Compound, Symmetry, Functional, ΔE_hull [meV/atom], Energy of cohesion [eV atom⁻¹], Density of states at the Fermi energy [per eV per atom], Bare electronic specific heat coefficient γ [mJ/(mol K²)], ρ [g/cm^3]
Sc₆NiRh, I4/mmm, DFT-r2SCAN, 72, 4.62, 0.75, 14.08, 4.32